DFT results

With DFT-HSE06, we obtain for LaAl2Si2 (P-3m1) a cell volume (5 atoms) of 108.2 Å³ and a volume per atom of 21.63 Å³. With GFN1-xTB (tight binding), we obtain for orthorhombic Si2CGe (Pmm2, no. 25) a cell volume (4 atoms) of 67.77 Å³. With DFT-r2SCAN, we obtain for ThPa2Hf2P5 (P63/mmc) a cell volume of 421.0 Å³ and a number of atoms in the cell of 20. With DFT-r2SCAN, we obtain for rhombohedral Rb6NpO6 (R-3, no. 148) a cell volume V (hexagonal axes, 39 atoms) of 841.6 Å³. Calculations on SmNiGe3 (Cmmm) with DFT-PBE yield a cell volume of 373.8 Å³ and a number of formula units Z of 4. With DFT-PBE, we obtain for hexagonal Mg2MoB6 (P6/mmm, no. 191) a unit cell volume of 83.55 Å³, a number of formula units Z of 1 and a volume per atom of 9.284 Å³. With DFT-r2SCAN, we obtain for hexagonal Pu2H3Se (P6_3/mmc, no. 194) a cell volume V (12 atoms) of 180.0 Å³. Calculations on monoclinic K3TlSc2O6 (C2/m, no. 12) with DFT-r2SCAN yield a unit-cell volume of 343.9 Å³ and a number of atoms in the cell of 24. With DFT-PBEsol, we obtain for monoclinic Pb2HfTiO6 (Cm, no. 8) a volume of the unit cell of 279.5 Å³ and a number of formula units Z of 2. Calculations on Cs3CdCl5 (I4/mcm) with DFT-PBE yield a conventional cell volume (36 atoms) of 1415 Å³ and a volume per atom of 39.31 Å³. Calculations on NpSi3 (P4/mmm) with DFT-r2SCAN yield a unit cell volume of 65.65 Å³ and a number of formula units Z of 1. With DFT-r2SCAN, we obtain for rhombohedral LiIrBi2O6 (R3, no. 146) a unit cell volume (hexagonal axes) of 378.8 Å³ and a number of atoms in the cell of 30. Calculations on trigonal Pt4ZrS5Se5 (P3m1, no. 156) with r2SCAN+D3(BJ) yield a unit-cell volume (15 atoms) of 310.2 Å³. Calculations on Cu3BiO6 (Cmmm) with SevenNet-l3i5 (machine-learned potential) yield a volume of the unit cell (20 atoms) of 229.8 Å³ and a volume per atom of 11.49 Å³. With DFT-PBEsol, we obtain for monoclinic MgCu2In2S5 (Cc, no. 9) a unit cell volume of 846.1 Å³ and a number of formula units Z of 4. Calculations on tetragonal LaYAl2 (I4/mmm, no. 139) with DFT-PBEsol yield a conventional cell volume of 195.8 Å³, a number of atoms in the cell of 8 and a volume per atom of 24.48 Å³.